DFT results

* Ni7Cu (Fm-3m): r2SCAN magnetic moment per formula unit 4.62 μB
* hexagonal Co$_{2}$PdPt intermetallic (P$\bar{6}$m2): r2SCAN net magnetic moment 4.63 μB per formula unit
* cubic sodium nickel iodide Na$_{6}$NiI$_{8}$ (Fm$\bar{3}$m): r²SCAN+U+rVV10 total magnetic moment 0.00 μB/formula unit
* rhombohedral cesium uranium tantalum oxide Cs$_{2}$UTa$_{3}$O$_{12}$ (R$\bar{3}$m): r2SCAN magnetic moment 0.78 μB per formula unit
* monoclinic Mg$_{2}$BiSe$_{3}$F (P2$_{1}$/c): r²SCAN+rVV10 net magnetic moment 0.00 μB per formula unit
* tetragonal magnesium rhodium hydride Mg$_{2}$RhH$_{5}$ (P4/nmm): r2SCAN total spin moment 0.00 μB/formula unit
* tetragonal V$_{4}$MnIr$_{5}$ intermetallic (P4/mmm): LDA (remark: another spin order may be lower) total magnetic moment per formula unit 0.78 μB
* Hf3GaC2 (P-3m1): r2SCAN total magnetic moment per formula unit 0.00 μB
* tetragonal Sc$_{4}$AgIn$_{3}$ intermetallic (P4/mmm): r2SCAN (remark: the magnetic order is undecided) total spin moment 0.00 μB per formula unit
* BaFeF4 (Cmc21): r²SCAN0 (remark: in its own antiferromagnetic order) net magnetic moment 0.00 μB per formula unit
* orthorhombic gallium tungsten nitride Ga$_{2}$WN$_{4}$ (Pna2$_{1}$): r2SCAN magnetic moment 0.00 μB/formula unit
* hexagonal CrZn$_{15}$ intermetallic (P$\bar{6}$m2): r2SCAN total magnetic moment 0.00 μB per formula unit